DFT results

[r2SCAN] tetragonal Zr4MnCu (space group #123): magnetic moment = 3.50 μB per formula unit
[r2SCAN] monoclinic MnPtSe3S (space group #6) (remark: another spin order may be lower): magnetic moment = 3.0 μB per formula unit
[r²SCAN+rVV10] rhombohedral NdOBr (space group #166) (remark: 4f moments left out): magnetic moment = 0.00 μB per formula unit
[r2SCAN] C15 YbIr2: magnetic moment = 0.00 μB per formula unit
[HSE06] tetragonal CaZn3O4 (space group #121): magnetic moment = 0.00 μB per formula unit
[r2SCAN] tetragonal Ba3In2O5Cl2 (space group #139): magnetic moment = 0.00 μB per formula unit
[r2SCAN] cubic ScIr2In (space group #225): magnetic moment = 0.00 μB per formula unit
[r²SCAN+rVV10] monoclinic GdAt2Br (space group #12): magnetic moment = 0.00 μB per formula unit
[PBEsol] tetragonal AmOCl (space group #129): magnetic moment = 6.0 μB per formula unit
[r2SCAN] orthorhombic CsLiB2C14 (space group #51): magnetic moment = 0.00 μB per formula unit
[mTASK] CuTiO3 (space group P-1): magnetic moment = 0.00 μB per formula unit
[r2SCAN] Sc2MoN (space group Pmm2): magnetic moment = 0.00 μB per formula unit
[r²SCANh] hexagonal LuAuO2 (space group #194): magnetic moment = 0.00 μB per formula unit
[PBE] Ba2MgFe4Si4 (space group Cmcm) (remark: another spin order may be lower): magnetic moment = 5.04 μB per formula unit
[r2SCAN] ScWMn4 (space group F-43m): magnetic moment = 0.00 μB per formula unit
[HSE06] Y2MnSe4 (space group Fd-3m) (remark: other calculations of this phase find no net moment): magnetic moment = 5.00 μB per formula unit